We ran r²SCAN+rVV10 shifted to the HSE06 gap on Tl3Nd2SmSe6 (C2/m) and found that its index of refraction along b at a wavelength of 589 nm is 2.99, its refractive index at 589 nm for light polarized along a is 2.99 and its refractive index n for 589 nm light polarised normal to (001) is 3.05.
We ran r²SCAN+rVV10 shifted to the HSE06 gap on CsCuTeBr6 (C2) and found that its refractive index at 589 nm for light polarized nearly perpendicular to the ab plane is 2.27, its refractive index n at 8° from [100] (λ = 589 nm) is 2.70 and its index of refraction along b at a wavelength of 589 nm is 2.82.
We ran r²SCAN shifted to the HSE06 gap on rhombohedral K2CdTe2O6 (R-3m, no. 166) and found that its ordinary-ray index of refraction at a wavelength of 589 nm is 1.94 and its real part of the refractive index for E ∥ c at 589 nm is 1.77.
We ran r²SCAN shifted to the HSE06 gap on tetragonal In2Sr3O5F2 (I4/mmm, no. 139) and found that its ordinary-ray index of refraction at a wavelength of 589 nm is 1.82 and its real part of the refractive index for E ∥ c at 589 nm is 1.79.
When orthorhombic C2H3Cl3GaN (Pnma, no. 62) is calculated with r²SCAN+rVV10 shifted to the HSE06 gap, the refractive index at 589 nm for light polarized along a is 1.67, the index of refraction along b at a wavelength of 589 nm is 1.62 and the real part of the refractive index for E ∥ c at 589 nm is 1.64.
We ran r²SCAN shifted to the HSE06 gap on orthorhombic silver sulfide bromide (Cmcm, no. 63) and found that its refractive index at 589 nm for light polarized along a is 2.60, its index of refraction along b at a wavelength of 589 nm is 2.60 and its real part of the refractive index for E ∥ c at 589 nm is 2.66.
When orthorhombic FeMnMg14O16 (Pmmm, no. 47) is calculated with r²SCAN+U shifted to the HSE06 gap, the refractive index at 589 nm for light polarized along a is 1.80, the index of refraction along b at a wavelength of 589 nm is 1.81 and the real part of the refractive index for E ∥ c at 589 nm is 1.78.
We ran r²SCAN shifted to the HSE06 gap on TlMnVS3 (Cmcm) and found that its refractive index at 589 nm for light polarized along a is 2.87, its index of refraction along b at a wavelength of 589 nm is 2.82 and its real part of the refractive index for E ∥ c at 589 nm is 2.64.